Computed values

r2SCAN+U predicts that Ba2La2Cu2Fe2O11 [P4mm] has a states at the Fermi level per eV per atom of its element (Ba 5d) of 0.013, a states at the Fermi level per eV per atom of its element (La 5d) of 0.002, a states at the Fermi level per eV per atom of its element (La 4f) of 0.001, a states at the Fermi level per eV per atom of its element (Cu 3d) of 0.17, a states at the Fermi level per eV per atom of its element (Fe 3d) of 0.080 and a states at the Fermi level per eV per atom of its element (O 2p) of 0.080.

r2SCAN+rVV10 gives La6Ge2BiSe3 [C2/m, #12] a states at the Fermi level per eV per atom of its element (Se 4p) of 0.037.

DFT-r2SCAN predicts that Zr4PtC2 [Cmcm, #63] has a states at the Fermi level per eV per atom of its element (Zr 4d) of 0.54, a states at the Fermi level per eV per atom of its element (Pt 5d) of 0.22 and a states at the Fermi level per eV per atom of its element (C 2p) of 0.11.

DFT-r2SCAN gives ScHfNi [Pnma, #62] a states at the Fermi level per eV per atom of its element (Sc 3d) of 0.67, a states at the Fermi level per eV per atom of its element (Hf 5d) of 0.55 and a states at the Fermi level per eV per atom of its element (Ni 3d) of 0.24.

DFT-r2SCAN predicts that BaBe13 [Fm-3c] has a states at the Fermi level per eV per atom of its element (Ba 5d) of 0.28.

DFT-r2SCAN gives Sr2NiIrAl4 [Amm2, #38] a states at the Fermi level per eV per atom of its element (Sr 4d) of 0.48, a states at the Fermi level per eV per atom of its element (Ni 3d) of 0.36, a states at the Fermi level per eV per atom of its element (Ir 5d) of 0.43 and a states at the Fermi level per eV per atom of its element (Al 3p) of 0.40.

DFT-r2SCAN gives SmCrB4 [Pbam, #55] a states at the Fermi level per eV per atom of its element (Sm 5d) of 0.10, a states at the Fermi level per eV per atom of its element (Cr 3d) of 0.12 and a states at the Fermi level per eV per atom of its element (B 2p) of 0.015.

DFT-r2SCAN gives CuCr4TiSe8 [F-43m, #216] a states at the Fermi level per eV per atom of its element (Cu 3d) of 0.077, a states at the Fermi level per eV per atom of its element (Cr 3d) of 0.24, a states at the Fermi level per eV per atom of its element (Ti 3d) of 3.19 and a states at the Fermi level per eV per atom of its element (Se 4p) of 0.14.

DFT-r2SCAN gives Y3Pt2Si3 [Cmcm] a states at the Fermi level per eV per atom of its element (Y 4d) of 0.33, a states at the Fermi level per eV per atom of its element (Pt 5d) of 0.15 and a states at the Fermi level per eV per atom of its element (Si 3p) of 0.17.

DFT-r2SCAN predicts that Fe2P3S [Pm] has a states at the Fermi level per eV per atom of its element (Fe 3d) of 0.33, a states at the Fermi level per eV per atom of its element (P 3p) of 0.079 and a states at the Fermi level per eV per atom of its element (S 3p) of 0.13.

DFT-r2SCAN gives Y2NiGa7 [P4mm, #99] a states at the Fermi level per eV per atom of its element (Y 4d) of 0.31, a states at the Fermi level per eV per atom of its element (Ni 3d) of 0.25, a states at the Fermi level per eV per atom of its element (Ga 4s) of 0.046 and a states at the Fermi level per eV per atom of its element (Ga 4p) of 0.15.

DFT-r2SCAN predicts that Zr3NiRh2Ga3 [P-62m, #189] has a states at the Fermi level per eV per atom of its element (Zr 4d) of 0.58, a states at the Fermi level per eV per atom of its element (Ni 3d) of 0.41, a states at the Fermi level per eV per atom of its element (Rh 4d) of 0.38, a states at the Fermi level per eV per atom of its element (Ga 4s) of 0.020 and a states at the Fermi level per eV per atom of its element (Ga 4p) of 0.38.

DFT-r2SCAN predicts that ScPd3Ga2 [P-3m1] has a states at the Fermi level per eV per atom of its element (Sc 3d) of 0.57, a states at the Fermi level per eV per atom of its element (Pd 4d) of 0.22, a states at the Fermi level per eV per atom of its element (Ga 4s) of 0.063 and a states at the Fermi level per eV per atom of its element (Ga 4p) of 0.40.

r2SCAN+U gives Ac2CuRuO6 [I4/m] a states at the Fermi level per eV per atom of its element (Cu 3d) of 0.15, a states at the Fermi level per eV per atom of its element (Ac 6d) of 0.002, a states at the Fermi level per eV per atom of its element (Ac 5f) of 0.002, a states at the Fermi level per eV per atom of its element (Ru 4d) of 0.16 and a states at the Fermi level per eV per atom of its element (O 2p) of 0.020.

DFT-r2SCAN gives YPdSi3 [P2/m] a states at the Fermi level per eV per atom of its element (Y 4d) of 0.39, a states at the Fermi level per eV per atom of its element (Pd 4d) of 0.10 and a states at the Fermi level per eV per atom of its element (Si 3p) of 0.15.

DFT-r2SCAN gives BaLa4Mg5 [P4/mmm, #123] a states at the Fermi level per eV per atom of its element (Ba 5d) of 1.26, a states at the Fermi level per eV per atom of its element (La 5d) of 1.44 and a states at the Fermi level per eV per atom of its element (La 4f) of 0.12.

DFT-r2SCAN predicts that Y4PdGe8 [Pmm2, #25] has a states at the Fermi level per eV per atom of its element (Y 4d) of 0.40, a states at the Fermi level per eV per atom of its element (Pd 4d) of 0.19, a states at the Fermi level per eV per atom of its element (Ge 4s) of 0.022 and a states at the Fermi level per eV per atom of its element (Ge 4p) of 0.27.

DFT-r2SCAN predicts that Ti4InN [Cmcm] has a states at the Fermi level per eV per atom of its element (Ti 3d) of 0.81, a states at the Fermi level per eV per atom of its element (In 5s) of 0.010, a states at the Fermi level per eV per atom of its element (In 5p) of 0.12 and a states at the Fermi level per eV per atom of its element (N 2p) of 0.047.

DFT-r2SCAN predicts that Hf4ZrPd [P4/mmm] has a states at the Fermi level per eV per atom of its element (Hf 5d) of 0.70, a states at the Fermi level per eV per atom of its element (Zr 4d) of 1.37 and a states at the Fermi level per eV per atom of its element (Pd 4d) of 0.29.

DFT-r2SCAN predicts that TiTaRhPt [I-4m2, #119] has a states at the Fermi level per eV per atom of its element (Ti 3d) of 1.00, a states at the Fermi level per eV per atom of its element (Ta 5d) of 0.67, a states at the Fermi level per eV per atom of its element (Rh 4d) of 0.33 and a states at the Fermi level per eV per atom of its element (Pt 5d) of 0.22.

DFT-r2SCAN gives BaRh6Ge4 [P-6m2, #187] a states at the Fermi level per eV per atom of its element (Ba 5d) of 0.24, a states at the Fermi level per eV per atom of its element (Rh 4d) of 0.47, a states at the Fermi level per eV per atom of its element (Ge 4s) of 0.051 and a states at the Fermi level per eV per atom of its element (Ge 4p) of 0.14.

DFT-r2SCAN gives Ba4Pt2Ag5 [P2/m, #10] a states at the Fermi level per eV per atom of its element (Ba 5d) of 0.37, a states at the Fermi level per eV per atom of its element (Pt 5d) of 0.15 and a states at the Fermi level per eV per atom of its element (Ag 4d) of 0.022.

DFT-r2SCAN predicts that Ca3Ni4Si2 [C2/m, #12] has a states at the Fermi level per eV per atom of its element (Ca 3d) of 0.23, a states at the Fermi level per eV per atom of its element (Ni 3d) of 0.49 and a states at the Fermi level per eV per atom of its element (Si 3p) of 0.42.

DFT-r2SCAN gives CaPtN [P42/mmc, #131] a states at the Fermi level per eV per atom of its element (Ca 3d) of 0.15, a states at the Fermi level per eV per atom of its element (Pt 5d) of 0.34 and a states at the Fermi level per eV per atom of its element (N 2p) of 0.31.